DFT results

| compound | space group | theory | result |
|---|---|---|---|
| Mn$_5$Fe(PO$_4$)$_6$ | P1, triclinic | r2SCAN+U | stiffness matrix element C$_{24}$ 1.5 GPa; stiffness matrix element C$_{25}$ 8.3 GPa; stiffness matrix element C$_{26}$ 8.6 GPa; stiffness matrix element C$_{34}$ 3.1 GPa; stiffness matrix element C$_{35}$ 11.8 GPa; stiffness matrix element C$_{36}$ 0.9 GPa |
| CaLa$_3$Ir$_2$ | Ibam, orthorhombic | r2SCAN | stiffness matrix element C$_{11}$ 109 GPa; stiffness matrix element C$_{12}$ 34.8 GPa; stiffness matrix element C$_{13}$ 38.7 GPa; stiffness matrix element C$_{22}$ 115 GPa; stiffness matrix element C$_{23}$ 40.0 GPa; stiffness matrix element C$_{33}$ 105 GPa |